DFT results

| compound | symmetry | case | method | remark | result |
|---|---|---|---|---|---|
| monoclinic La2SiO5 | - | - | DFT-r2SCAN | - | rms displacement at 298 K (O, a) 0.092 Å; rms displacement at 298 K (O, b) 0.098 Å; rms displacement at 298 K (O, c) 0.090 Å |
| Sr2MgRh3As4 | P-4m2 | - | DFT-r2SCAN | - | interband ε2 (0.5 eV) 64; interband ε2 (0.75 eV) 39; interband ε2 (1 eV) 25; interband ε2 (1.25 eV) 18; interband ε2 (1.5 eV) 14; interband ε2 (2 eV) 7.0 |
| La2ZnO2 | I4/mmm | (105) surface | DFT-r2SCAN | - | work function 2.69 eV |
| Al3InBAs5 | R3m | strained +2.25% in shear between [11-20] and [1-100] | DFT-PBEsol | doubtful: the k-mesh, or the interpolation on it, may be too coarse | energy relative to the unstrained cell 0.979 meV/atom; shear stress 0.733 GPa |
| NaPd5As2 | Immm | - | DFT-r2SCAN | - | states at the Fermi level per eV per atom of its element (Pd 4d) 0.36; states at the Fermi level per eV per atom of its element (As 4s) 0.032; states at the Fermi level per eV per atom of its element (As 4p) 0.57 |
| AgFeC2O6 | R-3 | calculated at 600 K | r²SCAN+U | - | lattice thermal conductivity within one 100 nm grain (a) 2.0 W/(m K); lattice thermal conductivity within one 100 nm grain (b) 2.0 W/(m K); lattice thermal conductivity within one 100 nm grain (c) 0.81 W/(m K) |
| PdPt6Mg | Fm-3m | Al dopant on a Mg site, sublattice concentration 1/4 | DFT-r2SCAN | - | lattice constant a 7.848 Å; mean distance from the doped site to its 12 nearest neighbours 2.750 Å; change in volume per atom -0.277 % |
| FeRbCl4 | Pnma | - | DFT-HSE06 | - | sizes of the largest moments within atomic spheres (Fe) 3.93 μB; sizes of the largest moments within atomic spheres (Cl) 0.14 μB |
| BiPb2LiO4 | Pmmn | - | r²SCAN+rVV10 | - | hole density of states mass 4.1 m_e; effective density of valence states at 300 K 2.1e+20 per cm³; distance to the next valence band 0.00 eV |
| (Gd0.875Y0.125)2WO6 | P2_12_12_1 | disordered solid solution | DFT-r2SCAN | - | mixing energy 0.4 meV/atom; interaction parameter 0.018 eV per shared site; net spin moment 0.00 μB/atom; density 7.95 g/cm³; volume above Vegard's law 0.0 % |
| Ga2Ir4ScMg | P4/mmm | Sn dopant on a Ga site (site 2 of 2), 25% Sn doping | DFT-PBEsol | - | density of states within about 0.4 eV of the Fermi level 0.165 states/eV per atom |
| SrSc2O4 | Fd-3m | - | DFT-r2SCAN | - | bulk modulus 138 GPa |
| ZnGaInO4 | P2/m | Li dopant on a Zn site neighboring an In vacancy, ordered alloy | DFT-HSE06 | Li_Zn–v_In(+1) can rearrange into a lower defect; the host may rearrange around Li_Zn–v_In(+1); a lower state of Li_Zn–v_In(+1) may be missing; Li_Zn–v_In can rearrange into a lower defect; the host may rearrange around v_In(0) | binding energy (positive if they attract) (Li_Zn(+1) + v_In(0) → Li_Zn–v_In(+1)) 1.09 eV |
| SnPtPr | P-62m | - | DFT-r2SCAN | metallic, and in good metals electrons carry most of the heat | bulk over shear modulus 2.08; longitudinal sound speed 4.04 km/s; transverse sound speed 2.18 km/s; mean sound speed 2.44 km/s; Debye temperature 254 K; minimum lattice thermal conductivity 0.57 W/(m K) |
| MoPt6Zn | P4/mmm | - | DFT-r2SCAN | - | nearest neighbours (Mo–Pt) 2.75 Å; nearest neighbours (Pt–Pt) 2.75 Å; nearest neighbours (Pt–Zn) 2.78 Å |
| GaRhHfMg | F-43m | - | PET-OMat-S (machine-learned potential) | - | volume 17.1 Å³ per atom |